| formula | symmetry | system | theory | fluorine adsorption energy calculated with the RPBE functional [eV] |
|---|---|---|---|---|
| tetragonal YCu$_4$Au$_8$ | I4/mmm | (100) surface plane, slab: large | RPBE | -1.408 |